Calculated properties

- ZnCo<sub>3</sub>Mn<sub>2</sub> (P-3m1): DFT (r2SCAN) magnetization M 1.44 Bohr magnetons per atom
- FeLaBa<sub>2</sub>O<sub>6</sub> (Fm-3m): r²SCAN+U 1D u<sub>rms</sub>(Ba) at 0 K 0.039 Å, 1D u<sub>rms</sub>(La) at 0 K 0.031 Å, 1D u<sub>rms</sub>(Fe) at 0 K 0.034 Å, 1D u<sub>rms</sub>(O) at 0 K 0.064 Å
- CaYIrO6 (P-31c): DFT (r2SCAN) magnetization M 0.22 Bohr magnetons per atom
- Ca5Si4B30 (Cmmm): DFT (r2SCAN) calculated density 2.42 g/cm³, formation energy with respect to competing phases 38 meV/atom, cohesive energy (E<sub>coh</sub>) 5.90 eV atom⁻¹, electronic density of states at the Fermi level N(E<sub>F</sub>) 0.03 per eV per atom
- Cu<sub>3</sub>W (Pm-3m), using the WRu<sub>3</sub> cell parameters: CHGNet 0.3.0 (machine-learned potential) lowest zone-center optical phonon frequency (negative if imaginary) 89.30 cm^-1
- Bi<sub>6</sub>AuPd<sub>3</sub>Sb<sub>2</sub> (R-3): r²SCAN+rVV10 real part of the dielectric function at 633 nm -8.1, imaginary part of the relative permittivity at 633 nm 31
- AgMoHf<sub>2</sub> (P4/mmm): DFT (PBEsol) lowest zone-center optical phonon frequency (negative if imaginary) 82.81 cm^-1
- Fe7Pt (Im-3m): DFT (r2SCAN) density of states at the Fermi level with spin-orbit coupling 0.36 per eV per atom, cohesive energy with SOC 4.79 eV atom⁻¹